Computed values

Se₈Ta₅ in C2/m | r²SCAN | energy above the convex hull: 31 meV per atom | atomization energy per atom: 5.47 eV per atom | DOS at the Fermi level: 0.22 per eV per atom | unrenormalised electronic heat capacity coefficient: 6.8 mJ/(mol K²) | calculated density: 9.22 g cm⁻³ | formation energy per atom including spin-orbit coupling: -0.856 eV per atom
AlBaCu in P2₁3 | r²SCAN | energy above the convex hull: 36 meV per atom | atomization energy per atom: 3.38 eV per atom | DOS at the Fermi level: 0.23 per eV per atom | unrenormalised electronic heat capacity coefficient: 1.62 mJ/(mol K²) | calculated density: 4.73 g cm⁻³